compound & symmetry & theory & result \\
\hline
La2Ge & Pnma & r2SCAN & local magnetic moment on Ge -0.03 Bohr magnetons \\
CuSb3P6O24 & R3 & r2SCAN & local magnetic moment on Cu 1.15 Bohr magnetons \\
Th5CeS6 & C2/m & r2SCAN & local magnetic moment on Ce 0.92 Bohr magnetons \\
LiBa3TcO6 & C2/c & r2SCAN & local magnetic moment on Tc 1.07 Bohr magnetons \\